In2PdEu (021) [Cmcm], Eu termination above In | DFT-r2SCAN | moment within spheres of topmost atoms (Eu): 6.87 μB
GaEu (001) [C2/m], Eu termination above Eu and 2 Ga | DFT-r2SCAN | moment within spheres of topmost atoms (Eu): 6.93 μB